Ni$_2$La$_2$Ge in Immm, compare: mixture; DFT (LDA); V$_0$ (LDA) 18.86 Å³/atom; E$_f$ (LDA) -0.569 eV per atom